{"formula": "Pt15Zn4Sn", "sg": "P4/mmm", "xc": "r2SCAN", "volume of the unit cell (Z = 1) [Å³]": 301.6, "volume per atom [Å³]": 15.08}